formula  symmetry  method  result
CaAg2S2  P-3m1, No. 164  HSE06  conventional cell volume 104.5 Å³; number of formula units Z 1
Y3CuZn2Al3  P-62m, No. 189  PET-OMAD-S (machine-learned potential)  conventional cell volume (9 atoms) 173.2 Å³
Ga2N  P3m1, No. 156  r²SCAN  conventional cell volume 1091 Å³; number of formula units Z 26
CaRe9Ru50  P-62m, No. 189  r²SCAN  conventional cell volume (60 atoms) 827.4 Å³
Sr3MgPt2  P21/m  r2SCAN+rVV10  conventional cell volume (Z = 2) 324.8 Å³; volume per atom 27.07 Å³
TaMoGe2Si2  C2/m, No. 12  SOGGA  conventional cell volume (Z = 2) 173.5 Å³; volume per atom 14.46 Å³
ZrTi2Pt2NiGe3  Cm, No. 8  HSE06  conventional cell volume (Z = 2) 309.6 Å³; volume per atom 17.20 Å³
antimonic oxide  Ima2, No. 46  r²SCAN  conventional cell volume (Z = 4) 471.5 Å³
Mn3Fe4Pt6Al7  P4mm, No. 99  r²SCAN  conventional cell volume (20 atoms) 275.6 Å³
Mg2Zn3S2Te3  R3m, No. 160  SevenNet-l3i5 (machine-learned potential)  conventional cell volume (hexagonal axes) 818.9 Å³; number of formula units Z 3; volume per atom 27.30 Å³
Li3Ni5O10  P1, No. 1  r2SCAN+U  conventional cell volume (Z = 1) 165.4 Å³
ZrWTa2C4  P-1, No. 2  HSE06  conventional cell volume 89.41 Å³; number of formula units Z 1
TiSiC2  P3m1  PBE  conventional cell volume 94.69 Å³; number of formula units Z 2
In5P4Sb  Imm2  GFN1-xTB (tight binding)  conventional cell volume 556.4 Å³; number of formula units Z 2
BaAu2GeSe4  I222  r2SCAN+rVV10  conventional cell volume 440.2 Å³; number of atoms in the cell 16
B2Sb3N4P  I-4m2, No. 119  LAK  conventional cell volume (20 atoms) 288.2 Å³
CaScTiPt2  I-4m2, No. 119  SevenNet-0 (machine-learned potential)  conventional cell volume 216.7 Å³; number of atoms in the cell 10; volume per atom 21.67 Å³
CsRbBr2F2  I4mm  PBEsol  conventional cell volume (12 atoms) 338.6 Å³
boron fluoride oxide  Pnma, No. 62  r2SCAN+rVV10  conventional cell volume 124.1 Å³; number of atoms in the cell 12
Ti10Si3As3  P-62m  r²SCAN  conventional cell volume (Z = 1) 248.5 Å³
RbSbClF5  Cmcm  r²SCAN  conventional cell volume 635.2 Å³; number of formula units Z 4
BiScTe3  R3m  LDA  conventional cell volume (hexagonal axes) 449.0 Å³; number of atoms in the cell 15
TiSi5N8  I-4, No. 82  PBEsol  conventional cell volume (Z = 2) 281.7 Å³
BiAlO3  R3m  PBEsol  conventional cell volume (hexagonal axes, 15 atoms) 166.5 Å³